## MnNb2W [P4/mmm]
r2SCAN meta-GGA results
real relative permittivity (n² − k²) at 633 nm: -3.9
Im(ε) at 633 nm: 28

## amorphous Ta70Hf17Ti13 oxide
r²SCAN+rVV10 results
remark: a learned potential made the glass
Cahill-Pohl minimum thermal conductivity at 300 K: 0.79 W/m-K
high-temperature amorphous limit of thermal conductivity (Cahill–Pohl): 0.85 W/m-K
longitudinal wave velocity: 4.06 km s⁻¹
shear wave speed: 2.28 km s⁻¹

## Cu6ZnIn [Pmm2]
r2SCAN meta-GGA results
44 component of the elastic stiffness tensor in Voigt notation: 35.5 GPa
55 component of the elastic stiffness tensor in Voigt notation: 32.5 GPa
66 component of the elastic stiffness tensor in Voigt notation: 46.8 GPa

## rhombohedral BiAlB$_2$O$_6$ [R$\bar{3}$]
r²SCAN0 results
net magnetization: 0.00 μB per atom